DFT results

r2SCAN+rVV10 run on C₁₃H₁₆AgBrN₂ [P1̄, No. 2] finished: m_e* at 15° from [11̄0] = 5.3 m₀, m_e* at 13° from [101̄] = 12 m₀, m_e* at 14° from [111] = 17 m₀